DFT results

ZnBe3Te4 in P-43m (temperature: 300) was studied in Boltzmann equation in PET-MAD, on a structure that the potential relaxed and DFT didn't, where its average phonon thermal conductivity at room temperature from Boltzmann transport with an ML potential equals 26.85 W m⁻¹ K⁻¹, its MLIP-BTE lattice thermal conductivity κL in the best-conducting direction at room temperature equals 26.85 W m⁻¹ K⁻¹, its κL along the lowest-κ direction at room temperature (MLIP, BTE) equals 26.85 W m⁻¹ K⁻¹, its MLIP-based Boltzmann-transport lattice thermal conductivity anisotropy (highest/lowest direction) at room temperature equals 1.00, its MLIP-BTE average κ_lat at room temperature with no isotope scattering equals 29.85 W m⁻¹ K⁻¹ and its mean ratio of phonon linewidth to phonon frequency at room temperature from the Boltzmann equation with MLIP force constants equals 0.51 %.

Within Boltzmann equation in PET-MAD, on a structure that the potential relaxed and DFT didn't, CuScGa2O2N2 in P-3m1 (temperature: 300) is found to have an average phonon thermal conductivity at room temperature from Boltzmann transport with an ML potential of 37.50 W m⁻¹ K⁻¹, a MLIP-BTE lattice thermal conductivity κL in the best-conducting direction at room temperature of 42.16 W m⁻¹ K⁻¹, a κL along the lowest-κ direction at room temperature (MLIP, BTE) of 28.18 W m⁻¹ K⁻¹, a MLIP-based Boltzmann-transport lattice thermal conductivity anisotropy (highest/lowest direction) at room temperature of 1.50, a MLIP-BTE average κ_lat at room temperature with no isotope scattering of 39.21 W m⁻¹ K⁻¹ and a mean ratio of phonon linewidth to phonon frequency at room temperature from the Boltzmann equation with MLIP force constants of 0.92 %.

Sm2CoMnO6 in P21/c (temperature: 300) was studied in Boltzmann equation in PET-OMat, on a structure that the potential relaxed and DFT didn't (remark: without scattering by spins), where its average phonon thermal conductivity at room temperature from Boltzmann transport with an ML potential equals 4.89 W m⁻¹ K⁻¹, its MLIP-BTE lattice thermal conductivity κL in the best-conducting direction at room temperature equals 5.79 W m⁻¹ K⁻¹, its κL along the lowest-κ direction at room temperature (MLIP, BTE) equals 4.35 W m⁻¹ K⁻¹, its MLIP-based Boltzmann-transport lattice thermal conductivity anisotropy (highest/lowest direction) at room temperature equals 1.33, its MLIP-BTE average κ_lat at room temperature with no isotope scattering equals 4.94 W m⁻¹ K⁻¹ and its MLIP lattice thermal conductivity in the a direction at room temperature from the phonon BTE equals 4.72 W m⁻¹ K⁻¹.

Within Boltzmann equation in PET-MAD, on a structure that the potential relaxed and DFT didn't, ordered Mg0.5Zn0.5S in P-4m2 (temperature: 300, grain: 20) is found to have an average phonon thermal conductivity at room temperature from Boltzmann transport with an ML potential of 20.80 W m⁻¹ K⁻¹, a MLIP-BTE lattice thermal conductivity κL in the best-conducting direction at room temperature of 22.58 W m⁻¹ K⁻¹, a κL along the lowest-κ direction at room temperature (MLIP, BTE) of 17.25 W m⁻¹ K⁻¹, a MLIP-based Boltzmann-transport lattice thermal conductivity anisotropy (highest/lowest direction) at room temperature of 1.31, a MLIP-BTE average κ_lat at room temperature with no isotope scattering of 22.05 W m⁻¹ K⁻¹ and a mean ratio of phonon linewidth to phonon frequency at room temperature from the Boltzmann equation with MLIP force constants of 0.83 %.